Calculated properties

Within DFT (r2SCAN), the LaScSe3 (100) surface (Pnma) is found to have a surface ionization potential (IP) of 5.68 eV.
the defect-spinel Al2S3 (001) surface (top layer 2 S, then 2 Al, from the bulk band edges) was studied in hybrid DFT (HSE06), where its surface ionization potential (IP) equals 6.53 eV.